Calculated properties

At the r2SCAN+D4 level, CdCl₂ (P4₂/nmc) shows a cell volume (6 atoms) of 148.9 Å³. According to MACE-MPA-0 (machine-learned potential), Ba₃Zr₂SnO₉ (Cmmm) has a cell volume (30 atoms) of 454.9 Å³ and a volume per atom of 15.16 Å³.